[the study of adsorption in HSE06+D4 (starting from r²SCAN+rVV10's structures)] NiP4Pd (space group No. 13), (100) face: adsorption energy of CO by HSE06+D4 = -0.76 eV